Computed values

crystal & symmetry & system & method & remark & result & experiment \\
\hline
CuGaSnSe4 & I-4 & - & r²SCAN & - & theoretical widest gap near the Fermi level 0.795 eV; theoretical gap between filled and empty levels 0.795 eV & CuGaSnSe4 (tetragonal): band gap = 1.42 eV \\
Mg12CSe11 & #1 & dopants close together & r²SCAN0 & doubtful & theoretical widest gap near the Fermi level 2.843 eV & - \\